DFT results

We ran HSE06 on Lu3Li3Te2O12 (No. 146) and found that its net moment is 0.00 μB/formula unit.
When ThCr2Si2-type BaPd2As2 (I4/mmm) is calculated with r2SCAN, the total spin moment per formula unit is 0.00 μB.
We ran r²SCAN+rVV10 on scheelite-type NH4ReO4 (I41/a) and found that its net magnetic moment is 0.00 μB/formula unit.
We ran r2SCAN on Cr7PtN16 (No. 38) and found that its magnetic moment is 1.83 μB/formula unit.
We ran HISS on NiSr2O3Cl (No. 129) and found that its magnetic moment is 1.00 μB/formula unit.
When NiK2F6 (No. 225) is calculated with r2SCAN, the total spin moment per formula unit is 0.00 μB.
We ran r2SCAN on FeWSi (No. 62) and found that its net magnetisation per formula unit is 0.00 Bohr magnetons.
When PbCaFeNbO6 (F-43m) is calculated with LAK (remark: not the ground state), the net magnetisation per formula unit is 5.0 Bohr magnetons.